LaNiAl2 (space group No. 63); r²SCAN; conventional cell volume: 317.4 Å³; number of formula units Z: 4
Na5Co3Mn2O10 (space group C2/m); r2SCAN+U; unit-cell volume: 410.0 Å³; number of formula units Z: 2
palladium; PBE; volume of the conventional unit cell (4 atoms): 61.32 Å³
W3MoTe8 (space group No. 6); PBE+D3(BJ); unit cell volume: 295.1 Å³; number of formula units Z: 1
Sc3C2 (space group No. 164); PET-OMat-S (machine-learned potential); conventional cell volume: 81.31 Å³; number of atoms in the cell: 5
Cs2Mg2AsSb (space group P4mm); PBEsol+D3; unit cell volume: 189.9 Å³; number of formula units Z: 1
Zr8C4O3 (space group C2/m); PBEsol; unit cell volume: 393.0 Å³; number of formula units Z: 2; volume per atom: 13.10 Å³
Co4MgGe (space group No. 187); PBE; unit-cell volume (Z = 1): 72.84 Å³
bismuth indate (space group No. 148); r²SCAN; volume of the conventional unit cell (hexagonal axes, 30 atoms): 429.9 Å³
LaCdAsO (space group No. 129); r²SCAN; cell volume: 166.4 Å³; number of formula units Z: 2
TlAgNpS3 (space group Cmcm); r²SCAN; unit cell volume: 600.2 Å³; number of atoms in the cell: 24
Ba3Fe4MoO12 (space group No. 146); r2SCAN+U; volume of the conventional unit cell (hexagonal axes): 997.2 Å³; number of atoms in the cell: 60
Ta2Nb3Pt (space group Cmmm); r²SCAN; unit cell volume (12 atoms): 209.1 Å³
K2HBO2 (space group Cmc21); r²SCAN; unit cell volume: 364.8 Å³; number of atoms in the cell: 24
AgCuHgGeTe4 (space group No. 82); r²SCAN; unit-cell volume: 486.3 Å³; number of atoms in the cell: 16
orthorhombic barium metaplumbate; LDA; cell volume (20 atoms): 308.6 Å³
VPd5 (space group No. 65); PBEsol; volume of the conventional unit cell (Z = 2): 170.6 Å³
La2TeS (space group No. 166); r²SCAN; unit cell volume (hexagonal axes): 356.6 Å³; number of formula units Z: 3
TaCr2MoN4 (space group No. 25); SevenNet-0 (machine-learned potential); cell volume V: 79.46 Å³; number of atoms in the cell: 8; volume per atom: 9.932 Å³
β-tin (space group No. 141); RPBE; volume of the conventional unit cell (4 atoms): 116.5 Å³; volume per atom: 29.14 Å³
MgZnSe2 (space group No. 160); PBEsol; unit cell volume (hexagonal axes): 290.8 Å³; number of formula units Z: 3
fergusonite praseodymium niobate; r²SCAN; unit cell volume: 327.8 Å³; number of formula units Z: 4
normal spinel magnesium aluminate; r²SCAN; unit-cell volume (56 atoms): 527.1 Å³
Mg3Pd4In2 (space group No. 166); r2SCAN+rVV10; unit cell volume (hexagonal axes, Z = 3): 478.4 Å³; volume per atom: 17.72 Å³